Simulation summary

crystal; symmetry; system; method; remark; result
Ag6SiO8Se; I41/amd; conduction-band electrons; HSE06 + spin-orbit coupling; -; "thermoelectric power at 300 K and a carrier density of 1e+18 cm⁻³ -426 μV K⁻¹; thermoelectric power at 300 K and a carrier density of 1e+19 cm⁻³ -234 μV K⁻¹; thermoelectric power at 300 K and a carrier density of 1e+20 cm⁻³ -77 μV K⁻¹"
Ag2PdF; P4/mmm; -; r2SCAN; -; ΔH_f -0.6 eV per atom
Ta2BiO6F; Imma; holes; HSE06 + spin-orbit coupling; -; "thermoelectric power at 300 K and a carrier density of 1e+18 cm⁻³ 770 μV K⁻¹; thermoelectric power at 300 K and a carrier density of 1e+19 cm⁻³ 571 μV K⁻¹; thermoelectric power at 300 K and a carrier density of 1e+20 cm⁻³ 373 μV K⁻¹; thermoelectric power at 300 K and a carrier density of 1e+21 cm⁻³ 179 μV K⁻¹"
Mo4AlTe4Se4; F-43m; -; r2SCAN shifted to the HSE06 gap; -; "direct absorption coefficient at 589 nm 3.4 per μm; photovoltaic efficiency limit of a 0.5 μm film from direct optical transitions 19.6 %"
Cu2SrSi; R-3m; -; r2SCAN; metallic, and in good metals electrons carry most of the heat; "K/G 1.87; longitudinal speed of sound 4.82 km/s; S-wave velocity V_S 2.69 km/s; mean sound velocity v_m 3.00 km/s; Θ_D 331 K; κ_L,min 0.78 W m⁻¹ K⁻¹"
bilayer Ta3SiTe6; -; -; r2SCAN+rVV10; this method failed a lab check: work of separation; work of separation W_sep 0.365 J/m²
cubic Tl2Cd2S3O12; -; -; RPBE; -; computed E_g 3.7 eV
RaNiCm2O5; Immm; -; r2SCAN+U; -; "electric field gradient (EFG) V_zz at radium nuclei -27.3 ×10²¹ V/m²; (V_xx − V_yy)/V_zz at the Ra site 0.82; electric field gradient (EFG) V_zz at nickel nuclei -11.4 ×10²¹ V/m²; (V_xx − V_yy)/V_zz at the Ni site 0.05; Ni NQCC (absolute value) 44.8 MHz; maximum nickel nuclear quadrupole resonance (NQR) frequency 22.4 MHz"
SbO5P; C2/c; evaluated at temperature T = 300 K; r2SCAN; -; "a-axis κ_ph within one 100 nm crystallite 4.5 W m⁻¹ K⁻¹; b-axis κ_ph within one 100 nm crystallite 3.8 W m⁻¹ K⁻¹; c-axis κ_ph within one 100 nm crystallite 6.1 W m⁻¹ K⁻¹"
NdPS; Pnma; N-for-S substitution (NS), Wyckoff position 4c at (0.01, 0.25, 0.32), growth conditions giving the defect its lowest formation energy; r2SCAN with HSE06 band edges; further charges may be stable; energy of defect formation with the Fermi level at the gap centre 2.52 eV
film of YbHg (110) [Pm-3m] on Y2MoO6 (100) [C2/c]; -; -; r2SCAN+rVV10; this method failed a lab check: work of separation; W_sep 1.57 J/m²
AlNi2Nb; P63/mmc; Cd-for-Al substitution (CdAl), 1/8 substitution; r2SCAN; -; "lattice constant a 4.045 angstrom; c lattice constant 7.665 angstrom; mean dopant-site bond length (CN = 6) 2.518 angstrom; relative change in volume per atom 1.253 %"
MnZnY2O6; P21/c; -; r2SCAN+U; -; "root-mean-square displacement of manganese atoms along a at 298 K 0.055 angstrom; rms displacement u_rms of Mn along [010] at T = 298 K 0.055 angstrom; rms displacement of Mn along c at 298 K 0.055 angstrom; root-mean-square displacement of oxygen atoms along a at 298 K 0.075 angstrom; rms displacement u_rms of O along [010] at T = 298 K 0.073 angstrom; rms displacement of O along c at 298 K 0.076 angstrom"
CoScGe; P-62m; -; r2SCAN; -; "rigidity modulus 75 GPa; tensile modulus 185 GPa"
Zr3C2; P-3m1; -; PBEsol; -; lowest optical-branch frequency at the BZ center (negative for an imaginary mode) 124.6 cm^-1
a-(SnO2)0.65(ZnO)0.23(SiO2)0.12; -; -; r2SCAN; a learned potential made the glass; static k value 12.803
In2Mg4Ac; R-3m; -; r2SCAN; -; atomic volume 26 Å³/atom
Zn2ZrHf5O2; Amm2; -; HSE06; -; computed E_g 0.0 eV
AuAlSe2; Ibam; self-trapped hole; r2SCAN+rVV10; no self-trapped carrier was found; polaron stabilization energy 0.00 eV
V4Mo3; R-3m; (0001) surface, 6.2 Å film; PBEsol; -; E_vac − E_F 3.9 eV
Mn2HfWO8; Cmmm; -; r2SCAN+U; -; electron band mass 1.30 mₑ
Pd2BaS4; P21/m; P-for-S substitution (PS), 2e site at (0.03, 0.25, 0.79), most favorable growth conditions for the defect; r2SCAN with HSE06 band edges; -; "E_f(q = +1, E_F = E_VBM) 0.96 eV; E_f(q = -1, E_F = E_VBM) 3.02 eV"
CsOH·3H2O (10-1); P21/c; H-terminated, with CsH beneath, from the bulk band edges; HSE06; -; surface ionization potential (IP) 6.8 eV
C8H6BCl2N; P-1; -; r2SCAN+rVV10 shifted to the HSE06 gap; -; "direct absorption edge (α = 1 μm⁻¹) 3.79 eV; computed absorption onset relative to the band gap 0.00 eV; direct absorption edge (α = 10 μm⁻¹) 3.82 eV; direct absorption coefficient at 589 nm 0.00 per μm; photovoltaic efficiency limit of a 0.5 μm film from direct optical transitions 0.3 %"